Computed values

Compound	Space group	Functional	Result
triclinic TlHS4	No. 2	r2SCAN+rVV10 shifted to the HSE06 gap	long-wavelength limit of the optical refractive index n_∞ 2.32; electronic contribution to the dielectric constant 5.40; n at 589 nm 2.50; optical anisotropy Δn in the long-wavelength limit 0.345; birefringence (λ = 589 nm) 0.493; lowest photon energy with direct absorption coefficient α_dir ≥ 1 μm⁻¹ 2.72 eV
orthorhombic intermetallic Ta6NiRu5	No. 71	r2SCAN meta-GGA	bare Drude plasma energy 4.30 eV; lowest unscreened intraband plasma energy over electric-field directions 4.14 eV; lowest plasmon energy 16.49 eV; solar absorptance at zero transmittance 39 %; daylight transmission at 10 nm thickness 18 %; spectral extent of optical hyperbolicity 0.00 eV